First-principles data

Mo2B on β-Ga2O3(-201) was studied in r2SCAN, where its energy per unit interface area equals 1.08 J/m^2.
Au on InAlP2(110) was studied in r2SCAN, where its energy per unit interface area equals 0.469 J/m^2.
Within r2SCAN, HfSi2 on AlP(110) is found to have an energy per unit interface area of 0.84 J/m^2.
Pd3B on GaN(000-1) was studied in r2SCAN, where its energy per unit interface area equals 1.33 J/m^2.
Within r2SCAN, NbC on InP(110) is found to have an energy per unit interface area of 0.57 J/m^2.
Cu3Se2 on Si(100) was studied in r2SCAN, where its energy per unit interface area equals 0.42 J/m^2.
Within r2SCAN, YGa2 on 4H-SiC(000-1) is found to have an energy per unit interface area of 1.70 J/m^2.
Within r2SCAN, HfB2 on 6H-SiC(000-1) is found to have an energy per unit interface area of 1.55 J/m^2.